First-principles data

rutile MgF2 in P42/mnm was studied in MACE-MPA-0 (machine-learned potential), where its volume of the unit cell (6 atoms) equals 68.53 Å³ and its volume per atom equals 11.42 Å³.
orthorhombic Ag2AcBSe4 in I222 was studied in r2SCAN meta-GGA, where its volume of the conventional unit cell (Z = 2) equals 368.8 Å³ and its volume per atom equals 23.05 Å³.
Within r2SCAN meta-GGA, orthorhombic Ti2Sc in Cmcm is found to have a unit cell volume of 236.9 Å³ and a number of formula units Z of 4.
stannite-type ZnCu2SiTe4 was studied in MS1, where its unit cell volume (16 atoms) equals 419.9 Å³.
Within r2SCAN meta-GGA, tetragonal OsCr2V3Si2 in P-4m2 is found to have a unit-cell volume (8 atoms) of 101.9 Å³.
Within DFT-LDA, orthorhombic WSnCu6Se4S4 in Imm2 is found to have a conventional cell volume (Z = 2) of 636.7 Å³.
Within DFT (PBEsol), B1 scandium monoselenide is found to have a unit-cell volume of 157.0 Å³ and a number of atoms in the cell of 8.
Within DFT-LDA, cubic TlScCs2Cl6 in Fm-3m is found to have a volume of the unit cell (Z = 4) of 1232 Å³.
ZnSCl in P21/m was studied in DFT-LDA, where its unit cell volume (6 atoms) equals 108.3 Å³.
Within MACE-MPA-0+D3(BJ) (machine-learned potential), monoclinic ordered YTa0.5Nb0.5O4 in P2 is found to have a conventional cell volume (12 atoms) of 149.4 Å³.
Within HSE06 hybrid DFT, tetragonal CuPt2Nb in P4/mmm is found to have a unit cell volume (Z = 1) of 59.68 Å³ and a volume per atom of 14.92 Å³.
tetragonal Pb2OSe in P4/nmm was studied in HSE06 hybrid DFT, where its conventional cell volume equals 200.3 Å³ and its number of atoms in the cell equals 8.
Cu2CdGeS2Te2 in Fmm2 was studied in r2SCAN meta-GGA, where its unit cell volume (Z = 4) equals 767.1 Å³.
hexagonal Ta5Ge3C in P63/mcm was studied in r2SCAN meta-GGA, where its cell volume V equals 271.6 Å³, its number of formula units Z equals 2 and its volume per atom equals 15.09 Å³.
tetragonal tungsten(VI) sulfide in P4/nmm was studied in r2SCAN meta-GGA (remark: doubtful: it relaxed to a cell whose proportions differ from the given one's by over 8%), where its volume of the conventional unit cell (Z = 2) equals 241.2 Å³ and its volume per atom equals 30.15 Å³.
Within r2SCAN meta-GGA, Y4RhSe2S in P2/m is found to have a volume of the unit cell (8 atoms) of 188.2 Å³.
Within DFT (PBEsol), monoclinic HgKSe in C2/m is found to have a unit cell volume (Z = 4) of 362.2 Å³.
Within r2SCAN meta-GGA, Ba2Ge17 in Fd-3m is found to have a unit cell volume (Z = 8) of 4014 Å³.
Within r2SCAN meta-GGA, tetragonal CuRh3Ca2Sb4 in P-4m2 is found to have a unit-cell volume of 214.0 Å³ and a number of formula units Z of 1.
Within r2SCAN meta-GGA, orthorhombic ZnSO3 in Pnma is found to have a unit cell volume of 217.4 Å³ and a number of formula units Z of 4.
Within optB88-vdW, cubic Co3W in Pm-3m is found to have a conventional cell volume of 46.23 Å³ and a number of formula units Z of 1.
ScIrSb in F-43m was studied in r2SCAN meta-GGA, where its unit cell volume equals 251.2 Å³ and its number of atoms in the cell equals 12.
Within BEEF-vdW, triclinic BaPdI4O12 in P1 is found to have a volume of the conventional unit cell of 333.4 Å³, a number of formula units Z of 1 and a volume per atom of 18.52 Å³.
Within DFT (PBE), orthorhombic Re5V3 in Cmmm is found to have a volume of the conventional unit cell of 228.8 Å³ and a number of formula units Z of 2.
Within SCAN+rVV10, cubic ZnPdRhAl in F-43m is found to have a volume of the unit cell (Z = 4) of 212.6 Å³ and a volume per atom of 13.29 Å³.
monoclinic Ti6Zr3CN2 in C2/m was studied in DFT (PBEsol), where its cell volume V (Z = 2) equals 358.6 Å³.
tetragonal PbSn4Te5 in I4/m was studied in DFT (PBEsol), where its cell volume equals 627.1 Å³ and its number of atoms in the cell equals 20.
Sc2PCl2 in R-3m was studied in vdW-DF3-opt2, where its volume of the conventional unit cell (hexagonal axes, 15 atoms) equals 311.8 Å³ and its volume per atom equals 20.79 Å³.
Within DFT-LDA, cubic CoMnS in F-43m is found to have a cell volume of 148.4 Å³ and a number of formula units Z of 4.
tetragonal ordered ZrSi0.5Ge0.5O4 in I-4 was studied in MACE-MPA-0+D3(BJ) (machine-learned potential), where its conventional cell volume equals 249.7 Å³ and its number of atoms in the cell equals 24.
Within DFT (PBEsol), orthorhombic Zn2Hg2MgTe5 in C2221 is found to have a volume of the unit cell of 1264 Å³ and a number of formula units Z of 4.
Within DFT (PBEsol), monoclinic VRbOBr4 in C2 is found to have a unit-cell volume (14 atoms) of 397.3 Å³.